Computed values

We ran r²SCAN+U shifted to the HSE06 gap on tetragonal ZnCrAsO6 (space group P42nm) and found that its calculated excess of the optical onset over the energy gap is 0.24 eV, its photon energy at which the direct absorption coefficient reaches 10 μm⁻¹ is 1.42 eV, its 589 nm absorption coefficient due to k-conserving transitions is 42 per μm and its ideal solar cell efficiency η (thickness L = 0.5 μm, direct absorption) is 26.4 %.
We ran r²SCAN on ZrPdAl (space group P-62c) and found that its elastic stiffness constant C11 is 227 GPa, its elastic stiffness constant C12 is 93.4 GPa, its elastic stiffness constant C13 is 124 GPa, its elastic stiffness constant C33 is 178 GPa and its elastic stiffness constant C44 is 82.5 GPa.
When amorphous Si79Zr21 oxide is calculated with r²SCAN (remark: a learned potential made the glass), the static dielectric constant is 5.456.
When orthorhombic SrPtAuAl5 (space group Imm2) is calculated with r²SCAN, the interband part of Im ε(ω) at a photon energy of 3 eV is 16 and the interband part of Im ε(ω) at a photon energy of 5 eV is 5.5.
We ran r²SCAN+U on monoclinic CsMn4O8 (space group C2/m) and found that its E above hull is 15 meV per atom and its density is 3.79 g/cc.
When substitutional Fe on the Pb site in scrutinyite (PbO2) (with 12.5% iron) is calculated with r²SCAN+rVV10, the total magnetization of the cell is 3.969 μ_B and the maximum site-projected spin moment is 3.185 μ_B.
We ran PBEsol on Zn2SiO4-III (+1% biaxial strain in (010), no Poisson relaxation) (remark: without LO-TO splitting) and found that its ω_max(Γ) is 989 cm-1.
We ran r²SCAN on the (0001) surface of UPdSb (space group P63/mmc) (ending in half a plane of U over PdSb) and found that its surface formation energy is 1.12 J/m².
We ran r²SCAN+rVV10 on ScSi (001) (Cmcm) on top of CaCO3 (10-14) (R-3c) and found that its shortest film–substrate distance is 2.11 Å and its interface dipole potential step ΔV is 0.632 eV.
We ran r²SCAN on monoclinic Na2LaScSeS3 (space group Pm) ((010)-plane biaxial strain: -1%) and found that its energy difference ΔE with respect to the unstrained lattice is 1.401 meV per atom and its average in-plane stress (tensile positive) is -0.968 GPa.
When tetragonal Ca2Pt4Sn3Sb (space group P-4m2) is calculated with r²SCAN, the Sb 5s PDOS per atom integrated over occupied states is 1.7, the barycentre of the filled part of the Sb 5s band referenced to the Fermi energy is -10.12 eV, the Sb 5p PDOS per atom integrated over occupied states is 3.5 and the barycentre of the filled part of the Sb 5p band referenced to the Fermi energy is -4.11 eV.
We ran r²SCAN on NbWB (space group Cmcm) and found that its real part of the dielectric constant at a wavelength of 633 nm is 5.4 and its ε″(633 nm) is 25.